Computed values

monoclinic N5 Zr4 in P2_1/m, monoclinic was studied in r2SCAN meta-GGA, where its net spin moment equals 0.00 μB/atom. Within r2SCAN+rVV10, hexagonal YGa2 (10-11)/trigonal CaMg2As2 (0001), fit 2 is found to have a shortest nearest-neighbour distance across the interface of 2.62 Å and a potential step due to the interface dipole of 1.14 eV. orthorhombic Ga1 Mg2 N4 P1 in Pmn2_1, orthorhombic (ε_biax = -1.6% in the (001) plane) was studied in r2SCAN meta-GGA, where its strain energy per atom equals 6.717 meV/atom and its average in-plane stress (tensile positive) equals -6.293 GPa. LaRh2SbP in P4/nmm was studied in r2SCAN meta-GGA, where its DOS at E_F with SOC equals 0.44 per eV per atom. Within HSE06 hybrid DFT, Li2GeBr4 in Fdd2 is found to have a calculated E_g of 3.23 eV. orthorhombic Cs1 Mg1 Nd1 Te3 in Cmcm, orthorhombic was studied in r2SCAN+rVV10, where its E_form equals -1.47 eV/atom. tetragonal La1 N1 Ni2 Si2 in I4/mmm, tetragonal was studied in r2SCAN meta-GGA, where its wavelength of the reflectance dip equals 580 nm and its reflectance at the dip equals 32 %. AgTiO2 in P2/m was studied in r2SCAN+U, where its cell volume per atom equals 13.0 Å3/atom.